First-principles data

Formula  Symmetry  Theory  Result
SrCuAuGe2  I-4m2, #119  r²SCAN  compression modulus 80 GPa
Zn2AlCr3Se8  R-3m  r2SCAN shifted to the HSE06 gap  ordinary index n_o at 589 nm (E ⊥ c) 3.41; c-axis refractive index at 589 nm 3.43